DFT (r2SCAN) predicts that hexagonal Ag₇Au₂ (P-62m) has an interband part of Im ε(ω) at a photon energy of 0.5 eV of 113, an interband part of Im ε(ω) at a photon energy of 0.75 eV of 35, an interband part of Im ε(ω) at a photon energy of 1 eV of 16, an interband part of Im ε(ω) at a photon energy of 1.25 eV of 8.0, an interband part of Im ε(ω) at a photon energy of 1.5 eV of 4.3 and an interband part of Im ε(ω) at a photon energy of 2 eV of 1.7.

DFT (r2SCAN) gives tetragonal Cr₂Ni₉Ga (P4/mmm) an interband part of Im ε(ω) at a photon energy of 0.5 eV of 88, an interband part of Im ε(ω) at a photon energy of 0.75 eV of 64, an interband part of Im ε(ω) at a photon energy of 1 eV of 52, an interband part of Im ε(ω) at a photon energy of 1.25 eV of 50, an interband part of Im ε(ω) at a photon energy of 1.5 eV of 49 and an interband part of Im ε(ω) at a photon energy of 2 eV of 32.